DFT results

RhWTa4 (space group P4/mmm) | r²SCAN | R at λ = 450 nm 53 % | R at λ = 550 nm 60 % | R at λ = 633 nm 64 % | R at λ = 650 nm 64 %
PtIrZr2 (space group Amm2) | r²SCAN | R at λ = 450 nm 51 % | R at λ = 550 nm 52 % | R at λ = 633 nm 52 % | R at λ = 650 nm 52 %
Ba2EuReO6 (space group I4/m) | r²SCAN | R at λ = 450 nm 14 % | R at λ = 550 nm 11 % | R at λ = 633 nm 8 % | R at λ = 650 nm 8 %
RuTiP (space group Pnma) | r²SCAN | R at λ = 450 nm 51 % | R at λ = 550 nm 54 % | R at λ = 633 nm 55 % | R at λ = 650 nm 56 %
SrPt6Ga4 (space group P-6m2) | r²SCAN | R at λ = 450 nm 54 % | R at λ = 550 nm 54 % | R at λ = 633 nm 56 % | R at λ = 650 nm 57 %
Zn3Mo3N (space group Fd-3m) | r²SCAN | R at λ = 450 nm 55 % | R at λ = 550 nm 58 % | R at λ = 633 nm 55 % | R at λ = 650 nm 54 %
AlAu4Li3 (space group I4/mmm) | r²SCAN | R at λ = 450 nm 78 % | R at λ = 550 nm 79 % | R at λ = 633 nm 80 % | R at λ = 650 nm 80 %
GaSr2N (space group Pnma) | r²SCAN+rVV10 | R at λ = 450 nm 30 % | R at λ = 550 nm 24 % | R at λ = 633 nm 20 % | R at λ = 650 nm 20 %